First-principles data

the RPA on a second structure type (on r2SCAN's orbitals) gives galena (PbS) a relative energy of the zinc-blende form by the RPA of 316 meV per atom.